DFT results

Compound & Symmetry & System & Method & Relative energy ΔE_LDA with respect to the trial's reported lower-energy structure [meV per atom] \\
\hline
PtGa & P213 & compare: structure & LDA against the same structure & -14 \\